DFT results

Formula & Space group & Theory & Collinear spin Hall conductivity from r2SCAN with spins parallel to the spin current [ħ/e S/cm] & σ_SH (r2SCAN) [ħ/e S/cm] \\
\hline
intermetallic LiThCu4 & F-43m, no. 216 & r2SCAN, intrinsic part, bands filled at 300 K & 0 & 273 \\